Simulation summary

[r²SCAN] Ho2 O2 Se1 in P-3m1, trigonal: average on-site harmonic force constant for holmium = 217 N/m, average on-site harmonic force constant for oxygen = 171 N/m, average on-site harmonic force constant for selenium = 121 N/m
[r²SCAN with HSE06 band edges] La2Ti2SiO9 in C2/m, Al on Ti's site, site 4g at 0 0.24 0, in the growth that favours it most: charge-state +1 formation energy (E_F at the VB maximum) = 1.03 eV, charge-state -1 formation energy (E_F at the VB maximum) = 2.14 eV
[r²SCAN+rVV10 and HSE06] Ce1 K1 S4 Si1 in P21, monoclinic: optical dielectric constant = 4.29, ionic part of the relative permittivity = 6.04, refractive index (RI) = 2.07, birefringence = 0.251, below-bandgap Fresnel reflectance = 0.122, electronic polarisability = 22.0 Å³ per formula unit
[HSE06] Br6 In1 Rb1 in P1, triclinic (remark: doubtful): electron band mass = 2.15 m₀
[r²SCAN + SOC] Sr3MoO6 in P21/c, electrons: thermoelectric power (TEP) at 600 K with doping of 1e+18 per cubic centimetre = -695 μV/K, thermoelectric power (TEP) at 600 K with doping of 1e+19 per cubic centimetre = -497 μV/K, thermoelectric power (TEP) at 600 K with doping of 1e+20 per cubic centimetre = -305 μV/K, thermoelectric power (TEP) at 600 K with doping of 1e+21 per cubic centimetre = -138 μV/K
[r²SCAN] SrCa2(TeO3)3 in P21: Pugh ratio (K/G) = 1.60, longitudinal sound velocity = 3.51 km/s, transverse elastic wave velocity v_t = 2.05 km/s, Debye sound velocity v_D = 2.27 km/s, Debye temperature T_D = 260 K, minimum lattice contribution to the thermal conductivity = 0.62 W/(m K)
[r²SCAN] In2 Se1 Te2 in Cc, monoclinic: Kurtz–Perry effective second-harmonic generation coefficient d_KP = 75.6 pm/V, maximum SHG coefficient d for parallel pump and harmonic polarizations = 145 pm/V, nonlinear optical Miller delta δ_M = 0.213 pm/V
[r²SCAN] B3 Mo1 Ni1 W2 in Cmcm, orthorhombic: average Bader volume of W = 12.9 Å³, average Bader volume of Mo = 12.0 Å³, average Bader volume of Ni = 9.9 Å³, average Bader volume of B = 8.0 Å³